First-principles data

Crystal; Space group; Functional; Result
YPt₂In₅; Immm; DFT-r2SCAN; "ħω_p 4.37 eV; square root of the mean-square Fermi velocity 6.70 ×10⁵ m/s; product of electrical resistivity ρ and carrier mean free path λ 18.9 ×10⁻¹⁶ Ω m²; minimum plasma frequency 3.93 eV; largest intraband plasma frequency 4.93 eV; best-axis ρλ 15.6 ×10⁻¹⁶ Ω m²"
Ba4Zn4N; I4/mmm; DFT-r2SCAN; "ħω_p 4.00 eV; square root of the mean-square Fermi velocity 5.00 ×10⁵ m/s; product of electrical resistivity ρ and carrier mean free path λ 16.1 ×10⁻¹⁶ Ω m²; minimum plasma frequency 3.62 eV; largest intraband plasma frequency 4.18 eV; best-axis ρλ 15.3 ×10⁻¹⁶ Ω m²"
BaPd4In4; I4/m; DFT-r2SCAN; "ħω_p 4.53 eV; square root of the mean-square Fermi velocity 7.14 ×10⁵ m/s; product of electrical resistivity ρ and carrier mean free path λ 18.9 ×10⁻¹⁶ Ω m²; minimum plasma frequency 3.75 eV; largest intraband plasma frequency 5.77 eV; best-axis ρλ 12.3 ×10⁻¹⁶ Ω m²"
Nb₂Mn₄Ga₃C₃; C2/c; DFT-r2SCAN; "ħω_p 2.30 eV; square root of the mean-square Fermi velocity 2.74 ×10⁵ m/s; product of electrical resistivity ρ and carrier mean free path λ 27.7 ×10⁻¹⁶ Ω m²; minimum plasma frequency 1.85 eV; largest intraband plasma frequency 2.60 eV; best-axis ρλ 23.4 ×10⁻¹⁶ Ω m²"
Cu6GeSi; P4/mmm; DFT-r2SCAN; "ħω_p 7.83 eV; square root of the mean-square Fermi velocity 9.65 ×10⁵ m/s; product of electrical resistivity ρ and carrier mean free path λ 8.07 ×10⁻¹⁶ Ω m²; minimum plasma frequency 7.65 eV; largest intraband plasma frequency 7.92 eV; best-axis ρλ 7.89 ×10⁻¹⁶ Ω m²"
Ag5Zn6Ga; Immm; DFT-r2SCAN; "ħω_p 7.51 eV; square root of the mean-square Fermi velocity 12.5 ×10⁵ m/s; product of electrical resistivity ρ and carrier mean free path λ 11.3 ×10⁻¹⁶ Ω m²; minimum plasma frequency 6.63 eV; largest intraband plasma frequency 8.22 eV; best-axis ρλ 9.74 ×10⁻¹⁶ Ω m²"
YSc₃; Pmmn; DFT-r2SCAN; "ħω_p 2.64 eV; square root of the mean-square Fermi velocity 2.91 ×10⁵ m/s; product of electrical resistivity ρ and carrier mean free path λ 21.6 ×10⁻¹⁶ Ω m²; minimum plasma frequency 2.14 eV; largest intraband plasma frequency 3.31 eV; best-axis ρλ 13.8 ×10⁻¹⁶ Ω m²"
InGaBi; P21/m; r2SCAN+rVV10; "ħω_p 7.21 eV; square root of the mean-square Fermi velocity 11.1 ×10⁵ m/s; product of electrical resistivity ρ and carrier mean free path λ 11.2 ×10⁻¹⁶ Ω m²; minimum plasma frequency 6.53 eV; largest intraband plasma frequency 7.76 eV; best-axis ρλ 9.70 ×10⁻¹⁶ Ω m²"
Ba2PtAg; P21/m; DFT-r2SCAN; "ħω_p 3.32 eV; square root of the mean-square Fermi velocity 5.01 ×10⁵ m/s; product of electrical resistivity ρ and carrier mean free path λ 23.7 ×10⁻¹⁶ Ω m²; minimum plasma frequency 3.00 eV; largest intraband plasma frequency 3.59 eV; best-axis ρλ 21.5 ×10⁻¹⁶ Ω m²"
TaCo₄Au; F-43m; DFT-r2SCAN; "ħω_p 2.97 eV; square root of the mean-square Fermi velocity 2.15 ×10⁵ m/s; product of electrical resistivity ρ and carrier mean free path λ 13.1 ×10⁻¹⁶ Ω m²; spin polarization of the current -22 %"
FeRh₃; I4/mmm; DFT-r2SCAN; "ħω_p 3.78 eV; square root of the mean-square Fermi velocity 2.99 ×10⁵ m/s; product of electrical resistivity ρ and carrier mean free path λ 11.6 ×10⁻¹⁶ Ω m²; minimum plasma frequency 2.50 eV; largest intraband plasma frequency 4.28 eV; best-axis ρλ 9.35 ×10⁻¹⁶ Ω m²"
ordered LaGa₀.₅Al₁.₅; Fmmm; DFT-r2SCAN; "ħω_p 3.50 eV; square root of the mean-square Fermi velocity 4.74 ×10⁵ m/s; product of electrical resistivity ρ and carrier mean free path λ 20.0 ×10⁻¹⁶ Ω m²; minimum plasma frequency 2.89 eV; largest intraband plasma frequency 3.81 eV; best-axis ρλ 17.2 ×10⁻¹⁶ Ω m²"
SrCaSnN; Cmcm; DFT-r2SCAN; "ħω_p 3.71 eV; square root of the mean-square Fermi velocity 9.05 ×10⁵ m/s; product of electrical resistivity ρ and carrier mean free path λ 36.4 ×10⁻¹⁶ Ω m²; minimum plasma frequency 0.54 eV; largest intraband plasma frequency 6.02 eV; best-axis ρλ 14.8 ×10⁻¹⁶ Ω m²"
RuRhIn2; Fm-3m; DFT-r2SCAN; "ħω_p 5.42 eV; square root of the mean-square Fermi velocity 7.65 ×10⁵ m/s; product of electrical resistivity ρ and carrier mean free path λ 13.2 ×10⁻¹⁶ Ω m²"
MgNiRh2C; P4/mmm; DFT-r2SCAN; "ħω_p 2.07 eV; square root of the mean-square Fermi velocity 4.27 ×10⁵ m/s; product of electrical resistivity ρ and carrier mean free path λ 54.9 ×10⁻¹⁶ Ω m²; minimum plasma frequency 1.91 eV; largest intraband plasma frequency 2.37 eV; best-axis ρλ 52.5 ×10⁻¹⁶ Ω m²"
CuAuSbTe; R-3m; DFT-r2SCAN; "ħω_p 4.45 eV; square root of the mean-square Fermi velocity 6.07 ×10⁵ m/s; product of electrical resistivity ρ and carrier mean free path λ 16.0 ×10⁻¹⁶ Ω m²; minimum plasma frequency 4.07 eV; largest intraband plasma frequency 4.62 eV; best-axis ρλ 15.1 ×10⁻¹⁶ Ω m²"